DFT results

| Crystal | Symmetry | Theory | Result |
|---|---|---|---|
| Hg₂Pb₃Se₅ | C2/m | vdW-DF-cx | unit cell volume 535.7 Å³; number of formula units Z 2; volume per atom 26.79 Å³ |
| Hf₆MnZn₅ | Immm | r²SCAN | volume of the conventional unit cell 415.5 Å³; number of formula units Z 2; volume per atom 17.31 Å³ |
| fluorite-type PtAl2 | Fm-3m | HSE06 | volume of the conventional unit cell 205.9 Å³; number of atoms in the cell 12; volume per atom 17.16 Å³ |
| Ge₃Sn₂ | R3̄m | r²SCAN | volume of the unit cell (hexagonal axes) 830.9 Å³; number of formula units Z 6 |